Simulation summary

We ran r2SCAN meta-GGA on NaSCN (Pnma) and found that its cell volume (16 atoms) is 301.0 Å³ and its volume per atom is 18.81 Å³.